First-principles data

Within r2SCAN and r2SCAN+rVV10, Ga2TeSe2 (I4_1md) is found to have a refractive index for light polarized perpendicular to the c axis of 2.568 and a n_c of 2.478. BaP (barium phosphide) (P-62m) was studied in r2SCAN and r2SCAN+rVV10, where its refractive index for light polarized perpendicular to the c axis equals 2.540 and its n_c equals 2.919. Within r2SCAN, K3VO2(SO4)2 (P2_1) is found to have a n for E ∥ (θ = 11° from z, φ = 0° from x) of 1.515, a n (E ∥ b) of 1.516 and a n for E ∥ (θ = 79° from z, φ = 180° from x) of 1.554. ZnAl2Te3Se (P1) was studied in r2SCAN and r2SCAN+rVV10, where its n for E ∥ (θ = 51° from z, φ = −62° from x) equals 2.624, its n for E ∥ (θ = 80° from z, φ = 36° from x) equals 2.641 and its n for E ∥ (θ = 41° from z, φ = 137° from x) equals 2.669. CaAu2F8 (calcium gold fluoride) (I422) was studied in r2SCAN, where its refractive index for light polarized perpendicular to the c axis equals 1.577 and its n_c equals 1.633. Within r2SCAN, SrZn2WN4 (strontium zinc tungsten nitride) (I-42m) is found to have a refractive index for light polarized perpendicular to the c axis of 2.536 and a n_c of 2.587. Within r2SCAN, BaTe3 (P-421m) is found to have a refractive index for light polarized perpendicular to the c axis of 3.251 and a n_c of 3.554. YAsO3 (R3m) was studied in r2SCAN, where its refractive index for light polarized perpendicular to the c axis equals 1.823 and its n_c equals 1.743.